r²SCAN predicts that Al4InBAs6 (space group Cm, No. 8) has a first-shell ⟨d⟩ at the As site of 2.424 Å.
GGA-PBEsol predicts that AlIn2As3 (space group Cm, No. 8) has a first-shell ⟨d⟩ at the As site of 2.573 Å.